First-principles data

PBE+D3(BJ) gives a freestanding sheet of GaInSe2 (P3m1) (2-layer-thick film) a cleavage energy of 0.31 J/m2.

PBE+D3(BJ) predicts that a freestanding sheet of InAgI4 (P2/m) (3-layer-thick film) has a cleavage energy of 0.25 J/m2.

rev-vdW-DF2 predicts that a freestanding sheet of CrPS4 (C2/m) (1-layer) has a cleavage energy of 0.30 J/m2.

rVV10 predicts that a freestanding sheet of GeBi2Te4 (R3m) (2-layer-thick film) has a cleavage energy of 0.50 J/m2.

rVV10 predicts that a sheet of NiPS4 (C2/m) (2 layers) has a cleavage energy of 0.40 J/m2.

LDA gives a freestanding sheet of MoWS4 (Cm) (2-layer-thick film) a cleavage energy of 0.33 J/m2.

PBE+D3(BJ) predicts that a freestanding sheet of ReMoS2Se2 (Cm) (1-layer) has a cleavage energy of 0.62 J/m2.

LDA gives a freestanding sheet of VMoS4 (Pmma) (1-layer) a cleavage energy of 0.42 J/m2.

PBE+D3(BJ) gives a freestanding sheet of GeSe2 (P-3m1) (4-layer-thick film) a cleavage energy of 0.40 J/m2.

rev-vdW-DF2 gives a freestanding sheet of 3R-WS2 (R3m) (3-layer-thick film) a cleavage energy of 0.43 J/m2.

rev-vdW-DF2 predicts that a sheet of SnPtS4 (P2/m) (1 layer) has a cleavage energy of 0.38 J/m2.

PBE+D3(BJ) gives a freestanding sheet of Ga2TeSe (R3m) (3-layer-thick film) a cleavage energy of 0.33 J/m2.

PBEsol+D3(BJ) predicts that a freestanding sheet of 4H-SnS2 (1-layer) has a cleavage energy of 0.56 J/m2.

rev-vdW-DF2 gives a freestanding sheet of SnGeS2 (Pmc21) (2-layer-thick film) a cleavage energy of 0.57 J/m2.

PET-OMat-S+D3(BJ) (machine-learned potential) gives a freestanding sheet of TiZr3Se8 (Pmm2) (1-layer) a cleavage energy of 0.39 J/m2.

rev-vdW-DF2 predicts that a freestanding sheet of Sn2SSe (Amm2) (2-layer-thick film) has a cleavage energy of 0.50 J/m2.

MACE-MPA-0 (machine-learned potential) gives a freestanding sheet of MoWTe4 (Pmn21) (1-layer) (remark: doubtful: it includes the strain energy of another functional's geometry) a cleavage energy of -0.06 J/m2.

PBEsol+D3 gives a freestanding sheet of BiSbTe3 (R3m) (3-layer-thick film) (remark: doubtful: it includes the strain energy of another functional's geometry) a cleavage energy of 0.60 J/m2.

PBE gives a freestanding sheet of TaSe2 (P63/mmc) (1-layer) (remark: doubtful: it includes the strain energy of another functional's geometry) a cleavage energy of -0.08 J/m2.

PET-OMAD-S+D3(BJ) (machine-learned potential) gives a freestanding sheet of TiZr2S3Se3 (R3) (1-layer) a cleavage energy of 0.76 J/m2.

r²SCAN+rVV10 gives a freestanding sheet of BiSnSbTe4 (C2/m) (1-layer) a cleavage energy of 0.30 J/m2.

rev-vdW-DF2 predicts that a sheet of MoSeTe (P63mc) (3 layers) has a cleavage energy of 0.46 J/m2.

PBE+D3(BJ) gives a sheet of 1T-HfS2 (P-3m1) (4 layers) a cleavage energy of 0.42 J/m2.

MACE-MPA-0+D3(BJ) (machine-learned potential) predicts that a freestanding sheet of In2SeS (P63mc) (3-layer-thick film) has a cleavage energy of 0.28 J/m2.

PBE+D3(BJ) gives a sheet of WMoS2Se2 (Cm) (1 layer) a cleavage energy of 0.55 J/m2.

LDA gives a freestanding sheet of 1T-SnSe2 (1-layer) a cleavage energy of 0.22 J/m2.

PET-MAD-S 1.6+D3(BJ) (machine-learned potential) predicts that a freestanding sheet of MoSSe (P63mc) (2-layer-thick film) has a cleavage energy of 0.48 J/m2.

PBE+D3 gives a sheet of alpha-SnO (P4/nmm) (4 layers) a cleavage energy of 0.44 J/m2.

r²SCAN+rVV10 predicts that a sheet of alpha-SnSe (Pnma) (3 layers) has a cleavage energy of 0.50 J/m2.

PBE+D3(BJ) gives a freestanding sheet of AgNO2 (Imm2) (2-layer-thick film) a cleavage energy of 0.32 J/m2.

LDA gives a freestanding sheet of GeBiSbTe4 (R3m) (2-layer-thick film) a cleavage energy of 0.28 J/m2.

PBE+D3(BJ) gives a freestanding sheet of 1T'-MoTe2 (1-layer) a cleavage energy of 0.58 J/m2.